[r2SCAN with HSE06 band edges] Zn2SnSiAs4 (I-4), Si monovacancy (V_Si), at the defect's most favorable μ limit: formation energy with Fermi level in mid gap = 1.48 eV
[r2SCAN with HSE06 band edges] Ba4AgAuO6 (Cmcm), Ba monovacancy (V_Ba), 8e site at (0.35, 0, 0), most favorable growth conditions for the defect (remark: further charges may be stable): formation energy with Fermi level in mid gap = 0.95 eV
[r2SCAN+rVV10 with HSE06 band edges] ordered Cd0.5Zn0.5Se (Pmn21), Cd monovacancy (V_Cd), at the defect's most favorable μ limit (remark: further charges may be stable): formation energy with Fermi level in mid gap = 1.30 eV
[r2SCAN with HSE06 band edges] Ga8As7P (F-43m), interstitial P, in the growth that favours it most: formation energy with Fermi level in mid gap = 3.29 eV
[r2SCAN+rVV10 with HSE06 band edges] Ag2HgGeTe2S2 (C2), interstitial H, in the growth that favours it most: formation energy with Fermi level in mid gap = 1.01 eV
[r2SCAN+rVV10 with HSE06 band edges] Au2(SeO3)2(SeO4) (Cmc21), interstitial H atom (H_i), assuming phase equilibrium with the bulk decomposition products (remark: further charges may be stable): formation energy with Fermi level in mid gap = 0.12 eV
[r2SCAN with HSE06 band edges] BeCdGe2P4 (I-4), Li dopant on a Cd site (Li_Cd), at the defect's most favorable μ limit: formation energy with Fermi level in mid gap = 0.34 eV
[r2SCAN+rVV10 with HSE06 band edges] scandium triiodide (R-3), interstitial Li atom (Li_i), at the defect's most favorable μ limit (remark: further charges may be stable): formation energy with Fermi level in mid gap = -0.83 eV
[r2SCAN with HSE06 band edges] Ba2CaC6O6N6 (R-3), Li dopant on a Ca site (Li_Ca), assuming phase equilibrium with the bulk decomposition products (remark: further charges may be stable): formation energy with Fermi level in mid gap = 1.11 eV
[r2SCAN+rVV10 with HSE06 band edges] SrSbS2F (P-1), Sn on Sb's site, site 2i at 0.27 0.6 0.63, in the growth that favours it most: formation energy with Fermi level in mid gap = 0.69 eV
[r2SCAN+rVV10 with HSE06 band edges] ordered Mg0.5Cd0.5Te (Pmc21), Li dopant on a Cd site (Li_Cd), at the defect's most favorable μ limit (remark: further charges may be stable): formation energy with Fermi level in mid gap = 0.17 eV
[r2SCAN with HSE06 band edges] Zn3BeSe4 (I-42m), antisite Zn on the Se sublattice (Zn_Se), at the defect's most favorable μ limit: formation energy with Fermi level in mid gap = 2.86 eV